Computed values

Formula; Space group; Functional; Result
HfNb8; C2/m; r2SCAN; elastic modulus c46 -3.8 GPa
Sr4V4O11; Pm; r²SCAN+U; "elastic modulus c11 236 GPa; elastic modulus c12 102 GPa; elastic modulus c13 73.4 GPa; elastic modulus c22 284 GPa; elastic modulus c23 98.0 GPa; elastic modulus c33 238 GPa"
MnNiAs; P-62m; r2SCAN; "elastic modulus c11 205 GPa; elastic modulus c12 83.8 GPa; elastic modulus c13 75.9 GPa; elastic modulus c33 183 GPa; elastic modulus c44 40.8 GPa"
Cu3Mn2O8; P-1; r²SCAN+U; "elastic modulus c45 -6.3 GPa; elastic modulus c46 1.1 GPa; elastic modulus c56 -12.2 GPa"
C4H2CoN2O5S; P21; r²SCAN+rVV10; "elastic modulus c11 42.9 GPa; elastic modulus c12 20.8 GPa; elastic modulus c13 27.5 GPa; elastic modulus c22 40.7 GPa; elastic modulus c23 27.7 GPa; elastic modulus c33 137 GPa"
ScTiIn; Cmcm; r2SCAN; "elastic modulus c11 110 GPa; elastic modulus c12 54.9 GPa; elastic modulus c13 69.2 GPa; elastic modulus c22 141 GPa; elastic modulus c23 39.3 GPa; elastic modulus c33 152 GPa"
DyMgPd; P-62m; r2SCAN; "elastic modulus c11 96.9 GPa; elastic modulus c12 66.6 GPa; elastic modulus c13 68.6 GPa; elastic modulus c33 93.9 GPa; elastic modulus c44 24.0 GPa"
CrFe3Sb4; P-3m1; r2SCAN; "elastic modulus c11 129 GPa; elastic modulus c12 60.6 GPa; elastic modulus c13 44.3 GPa; elastic modulus c33 136 GPa; elastic modulus c44 68.0 GPa; elastic modulus c14 -1.8 GPa"